Computed values

Compound & Symmetry & Case & Theory & Remark & Result \\
\hline
C$_{16}$H$_{18}$N$_{2}$Zn & P$\bar{1}$ & - & r2SCAN+rVV10 & - & minimum hydrogen–carbon bond distance d$_{min}$ 1.08 Å; minimum nitrogen–carbon bond distance d$_{min}$ 1.33 Å; NN C–C separation 1.34 Å; minimum zinc–carbon bond distance d$_{min}$ 1.98 Å \\
rhombohedral antimony telluride (0001) with a hexagonal lanthanum fluoride selenide (0001) overlayer & - & - & r2SCAN+rVV10 with HSE06 band edges & - & valence band discontinuity ΔE$_{v}$ (positive if higher in LaSeF) 0.331 eV; conduction band discontinuity ΔE$_{c}$ (positive if higher in LaSeF) 2.57 eV \\
B$_{2}$Ca$_{3}$Ni$_{7}$ & R$\bar{3}$m & mobile holes (h⁺) & r2SCAN + spin-orbit coupling & The undoped crystal's own electrons and holes change the coefficient by 10 μV/K or more up to 10²¹ per cm³ at 300 K, up to 10²¹ at 600 K and up to 10²¹ at 900 K, and the second set's often at heavier doping and lower temperature too. Those values, of which some even have their sign reversed, hang on the overlap, and on giving electrons and holes the same relaxation time. r2SCAN can close a real gap. HSE06 gives these bands no gap & Seebeck coefficient at 600 K and a carrier concentration of 1e+18 cm⁻³ -24 μV/K; Seebeck coefficient at 600 K and a carrier concentration of 1e+19 cm⁻³ -24 μV/K; Seebeck coefficient at 600 K and a carrier concentration of 1e+20 cm⁻³ -23 μV/K; Seebeck coefficient at 600 K and a carrier concentration of 1e+21 cm⁻³ -5 μV/K \\
Mg2Ge2As3P & C2 & at 300 K & r2SCAN meta-GGA & - & lattice thermal conductivity 14 W m-1 K-1; isotope-pure lattice thermal conductivity (LTC) 15 W m-1 K-1; lattice thermal conductivity including grain-boundary scattering (100 nm grains) 6.0 W m-1 K-1; phonon thermal diffusivity D$_{ph}$ 9.1 mm²/s; constant-volume volumetric heat capacity ρc_v 1.57 MJ/(m³ K); anharmonic phonon line width in % of frequency (heat-capacity-weighted average) 0.75 \\
Y3Si6N11 & P4bm & - & r2SCAN meta-GGA & - & ab-plane effective electron mass 3.0 m_0; effective electron mass in the c direction 1.9 m_0 \\
AsBrTe & P3m1 & - & r2SCAN+D3(BJ) & - & electron band mass 0.25 m_0 \\
Bi$_{2}$O$_{5}$Ti & Cmc2$_{1}$ & (310) surface, O termination above O & r2SCAN meta-GGA & - & surface energy 0.61 J/m² \\
Ba$_{2}$C$_{2}$F$_{3}$O$_{6}$Y & Pbcn & Y-on-Ba antisite defect & r2SCAN with HSE06 band edges & - & zero-phonon line (ZPL) for hole capture at q = -1 5.05 eV; Franck–Condon shift for hole capture at charge -1 1.94 eV; mean phonon energy of the q → q + 1 hole-capture transition with q = -1 91 meV; lower bound on the Huang–Rhys factor S for hole capture in charge state -1 21.3; classical activation energy for non-radiative capture of a hole by the defect with charge -1 1.24 eV; peak photon energy emitted if hole capture by the -1 charge state is radiative 3.11 eV \\